First-principles data

Task: estimate the r²SCAN result for triclinic triiron tetraselenide in P-1.
Answer: net spin moment 0.53 Bohr magnetons per atom
As measured, Fe3Se4 (ordered NiAs type, C2/m) has a saturation moment per atom of 0.0986 μB.

Task: estimate the r²SCAN result for tetragonal HgLi2GeTe4 in I-42m.
Answer: net spin moment 0.00 Bohr magnetons per atom

Q: What does r²SCAN give for monoclinic Zn8PdTi2 in C2/m?
A: The net spin moment is 0.00 Bohr magnetons per atom.

Task: estimate the HSE result for a slab cut parallel to the (100) plane of ZrMn2Ge2 (about 8 Å thick (on the ordered crystal's own axes), with Ni for the outermost Mn).
Answer: net spin moment 0.71 Bohr magnetons per atom

Task: estimate the GGA-PBEsol result for tetragonal Nb15MnO11 in P4/mmm.
Answer: net spin moment 0.00 Bohr magnetons per atom

Task: estimate the r2SCAN+U result for orthorhombic FeCuPb2Sr2O6 in Pnc2.
Answer: net spin moment 0.00 Bohr magnetons per atom

Q: What does r²SCAN give for triclinic PbSrGeO5 in P-1?
A: The net spin moment is 0.00 Bohr magnetons per atom.

Task: estimate the r2SCAN+rVV10 result for orthorhombic cuprous sulfate in Fddd.
Answer: net spin moment 0.00 Bohr magnetons per atom

Q: What does r2SCAN+U+rVV10 give for monoclinic Cr2NiCuO8 in C2/m (remark: the magnetic order is undecided)?
A: The net spin moment is 0.00 Bohr magnetons per atom.

Q: What does HSE give for perovskite neodymium manganite (remark: 4f moments left out)?
A: The net spin moment is 0.00 Bohr magnetons per atom.

Task: estimate the r2SCAN+rVV10 result for hexagonal Ag3SbO3 in P-62m.
Answer: net spin moment 0.00 Bohr magnetons per atom

Q: What does r²SCAN give for Cu3AsS4 in P-43m?
A: The net spin moment is 0.00 Bohr magnetons per atom.

Q: What does r²SCAN give for monoclinic In3MgLa3 in C2/m?
A: The net spin moment is 0.08 Bohr magnetons per atom.

Q: What does rev-vdW-DF2 give for tetragonal ZnCoMn2 in P4mm?
A: The net spin moment is 1.63 Bohr magnetons per atom.

Q: What does r²SCAN give for orthorhombic Hf3SiN in Cmcm?
A: The net spin moment is 0.00 Bohr magnetons per atom.

Q: What does r2SCAN+U give for Sr2CoTeO6 in R-3?
A: The net spin moment is 0.00 Bohr magnetons per atom.

Task: estimate the r²SCAN result for cubic PtCeBa2O6 in Fm-3m.
Answer: net spin moment 0.00 Bohr magnetons per atom